According to WC, Cu2NiSnO4 (P2/m) has a calculated maximum gap around the Fermi energy of 0.268 eV and a calculated occupied-unoccupied gap of 0.268 eV.

According to r2SCAN+U, rhombohedral CsCr(CO3)2 (R-3) has a phonon free energy at 50 K of 103 meV per atom, a phonon free energy at 100 K of 101 meV per atom, a phonon free energy at 200 K of 92 meV per atom, a phonon free energy at 298 K of 76 meV per atom, a phonon free energy at 600 K of -1 meV per atom and a phonon free energy at 1000 K of -152 meV per atom.

At the r2SCAN meta-GGA level, cubic KAmO3 (Pm-3m) shows a K 3p electron count per atom (filled states) of 5.9, a K 3p-band center vs. VBM (occupied states) of -12.08 eV, an Am 6d electron count per atom (filled states) of 1.5, an Am 6d-band center vs. VBM (occupied states) of -3.26 eV, an Am 5f electron count per atom (filled states) of 5.8 and an Am 5f-band center vs. VBM (occupied states) of -1.46 eV.

According to PBEsol+SOC, a Va_V^× center in orthorhombic InVO4 (Pnc2) (24-atom host supercell) has a net spin magnetic moment per cell of 4.999 Bohr magnetons, a highest spin magnetic moment among all atomic sites of 0.711 Bohr magnetons and a magnitude of the largest atomic orbital magnetic moment of 0.006 Bohr magnetons.

According to r2SCAN meta-GGA, tetragonal Mg3Ag12Zn (P4/mmm) has a V/N of 17.2 Å³ per atom.

According to r2SCAN meta-GGA, gamma-Cu2V2O7 has a phonon free energy at 50 K of 72 meV per atom, a phonon free energy at 100 K of 70 meV per atom, a phonon free energy at 200 K of 60 meV per atom, a phonon free energy at 298 K of 43 meV per atom, a phonon free energy at 600 K of -44 meV per atom and a phonon free energy at 1000 K of -214 meV per atom.

At the r2SCAN meta-GGA level, tetragonal Mn3Ni12Sn (P4/mmm) shows a Vzz at the Sn nucleus of 1.74 ×10²¹ V/m² and a Sn-site field-gradient asymmetry parameter of 0.00.

At the r2SCAN+U level, NaMgNpBr6 (P-31c) shows a site-resolved magnetic moment (Np) of 3.78 Bohr magnetons.

According to r2SCAN meta-GGA, the (110) surface of Ti5TaCo4 (P4/mmm) (6.3 Å film) (remark: doubtful) has an electron work function of 4.19 eV.

At the HISS level, Fe10CoPt (P-1) shows a calculated band gap of 0.00 eV.

At the MS2 level, cubic W (Im-3m) shows an elastic stiffness constant C33 of 566 GPa, an elastic stiffness constant C44 of 155 GPa and an elastic stiffness constant C66 of 155 GPa. Experiment gives W (Im-3m) a C44 of 160.83 GPa (cubic, single crystal, 297 K).

At the r2SCAN meta-GGA level, the tetragonal Ba4Zr3TiO12 (001) surface (I4mm) shows a surface energy of 1.15 J m⁻².

According to r2SCAN+SOC, InGaAl4P2Sb4 (Cm) has a CBM effective mass of 0.21 m_0.

According to r2SCAN meta-GGA, MoFeSb (F-43m) has a density of states at the Fermi level of 0.77 per eV per atom.

According to r2SCAN+rVV10, rhombohedral BaYS2 (R-3m) has a ratio of absorption cross-section to particle volume for a small sphere suspended in water at wavelengths of 400 to 700 nm of 9.7 μm²/μm³ and a ratio of absorption cross-section to particle volume for a small sphere suspended in water at wavelengths of 700 to 1350 nm of 43 μm²/μm³.

At the r2SCAN with HSE06 band edges level, a Br_i center in rhombohedral K3B6O10Br (R3m) shows an emission bandwidth at room temperature for electron capture by a center of charge 0 of 0.76 eV.